First-principles data

crystal & symmetry & case & method & result & expt. \\
\hline
intermetallic Ta3Co5 & #65 & - & r²SCAN & reflectance at 589 nm 56.93 %; refractive index at 589 nm 4.458; extinction coefficient at 589 nm 3.407; refractive index at 193 nm 1.181; extinction coefficient at 193 nm 2.792 & - \\
intermetallic Ga2SnBi2 & #139 & - & LDA & reflectance at 589 nm 83.80 %; refractive index at 589 nm 1.885; extinction coefficient at 589 nm 6.181; refractive index at 193 nm 0.350; extinction coefficient at 193 nm 2.043 & - \\
TeO2Cl2 & #123 & - & rev-vdW-DF2 & reflectance at 589 nm 10.40 %; refractive index at 589 nm 1.768; extinction coefficient at 589 nm 0.481; refractive index at 193 nm 2.086; extinction coefficient at 193 nm 0.551 & - \\
MoIr & Pmma & on the lattice of NbIr & GGA-PBEsol & reflectance at 589 nm 62.06 %; refractive index at 193 nm 0.945 & - \\
intermetallic Mg4Pt2GaPb & #187 & constrained to the Mg4Pt2GaGe lattice & GGA-PBEsol & reflectance at 589 nm 54.54 %; refractive index at 589 nm 3.133; extinction coefficient at 589 nm 3.238; refractive index at 193 nm 1.243; extinction coefficient at 193 nm 1.889 & - \\
In & #205 & - & GGA-PBEsol & reflectance at 589 nm 91.50 %; refractive index at 589 nm 0.864; extinction coefficient at 589 nm 6.095; refractive index at 193 nm 0.144; extinction coefficient at 193 nm 1.763 & In (I4/mmm): refractive index = 1.29 (at 600 nm, 298 K) \\
intermetallic NbIr & #123 & -1% axial strain in the [001] direction & MN12-L & reflectance at 589 nm 54.19 %; refractive index at 589 nm 4.617; extinction coefficient at 589 nm 2.960; refractive index at 193 nm 1.352; extinction coefficient at 193 nm 2.826 & - \\
zirconium sulfide (Zr2S3) & #12 & - & GGA-PBEsol & reflectance at 589 nm 30.13 %; refractive index at 589 nm 1.843; extinction coefficient at 589 nm 1.571; refractive index at 193 nm 2.209; extinction coefficient at 193 nm 2.051 & - \\